DFT results

* TlMnCl3 (thallium manganese chloride) (space group Pnma): r2SCAN+U+rVV10 and HSE06 ω_LO,max 278 cm^-1
* beta′-arsenic telluride (space group P2_1/m): DFT-HSE06 calculated minimum direct band gap 0.72 eV, calculated fundamental gap including spin–orbit effects 0.54 eV; vs experimental value: As2Te3 (C2/m): band gap 1.0 eV (298 K); As2Te3 (monoclinic, C2/m): band gap 1.0 eV (0 K)
* Li2Ni5O10 (space group C2/m): r2SCAN+U ΔE_f -1.11 eV/atom
* ZnCr2Se4 (space group Fd-3m): AM05 mean atomic volume 20.3 Å^3/atom
* ordered CdS0.25Se0.5Te0.25 (space group R3m), +2% isotropic strain within the (10-10) plane: Stillinger-Weber (force field) lowest ω_opt(Γ) (< 0 if imaginary) 43.82 cm^-1
* YAu4Sn2 (space group R-3m): DFT-r2SCAN interband imaginary permittivity ε″ at 3 eV 8.6, interband imaginary permittivity ε″ at 5 eV 6.6
* Ni2Pd8Zn (space group C2/m): DFT-r2SCAN magnetic moment at the Ni site 1.17 μ_B
* MgGaAlTe2Se2 (space group P1), electrons in the conduction band: r2SCAN + SOC 300 K Seebeck coefficient when doped to 1e+18 carriers per cubic centimeter -392 μV/K, 300 K Seebeck coefficient when doped to 1e+19 carriers per cubic centimeter -204 μV/K, 300 K Seebeck coefficient when doped to 1e+20 carriers per cubic centimeter -89 μV/K, 300 K Seebeck coefficient when doped to 1e+21 carriers per cubic centimeter -37 μV/K